Zn2AgAu2Ca (P-3m1) by HSE03 → unit cell volume (Z = 1) 117.7 Å³
Ru6Nb4YLa (I4/mmm) by HSE06 → volume of the conventional unit cell 419.8 Å³, number of formula units Z 2
Hg2STe (P3m1) by PBE+D3 → unit cell volume 122.8 Å³, number of formula units Z 1, volume per atom 30.69 Å³
InSbSTe2 (C2/m) by PET-MAD-S 1.6+D3(BJ) (machine-learned potential) → unit cell volume (Z = 4) 578.4 Å³, volume per atom 28.92 Å³
LaAg2GaS4 (I-4) by r2SCAN+D3(BJ)-ATM → conventional cell volume (16 atoms) 396.8 Å³, volume per atom 24.80 Å³
ceria (CeO2) (Fm-3m) by GGA-PBE → unit cell volume 163.2 Å³, number of formula units Z 4
ordered SnGe1.5Si0.5N4 (C2) by GGA-PBE → conventional cell volume (28 atoms) 348.6 Å³
Co2Ca2GeN (Immm) by r²SCAN → unit cell volume (Z = 2) 206.9 Å³
Ni4MnY2Sb3 (P-4m2) by MACE-MPA-0 (machine-learned potential) → unit-cell volume (10 atoms) 184.4 Å³, volume per atom 18.44 Å³
BaO4I2 (Ccce) by r2SCAN+D3(BJ)-ATM → unit cell volume (28 atoms) 583.6 Å³
WSnCaO6 (P312) by MS-PBEl → cell volume V (9 atoms) 125.2 Å³
Nb5Pt (Cmmm) by WC → cell volume V (Z = 2) 205.8 Å³
Mo4UAl3O20 (P-1) by r2SCAN+U → cell volume (Z = 2) 821.0 Å³
ordered Ba0.5Ca1.5IrAgN (Fmmm) by HSE06 → conventional cell volume 843.0 Å³, number of atoms in the cell 40, volume per atom 21.07 Å³
PbTlI3 (I4/mcm) by HSE06 → volume of the conventional unit cell (Z = 4) 935.2 Å³, volume per atom 46.76 Å³
CsMnP (P4/nmm) by r2SCAN+rVV10 → unit cell volume 157.9 Å³, number of formula units Z 2